Computed values

- Zr2N2O (#139): GGA-PBEsol (remark: doubtful: two programs disagree under PBEsol) mean linear expansion coefficient α at 300 K 0.499 10⁻⁶/K, average Grüneisen parameter at 300 K 0.131
- GeO2 (Ama2): GGA-PBEsol (remark: doubtful: two programs disagree under PBEsol) mean linear expansion coefficient α at 300 K 4.191 10⁻⁶/K [measured: GeO2 (amorphous): linear thermal expansion coefficient 7 10⁻⁶/K]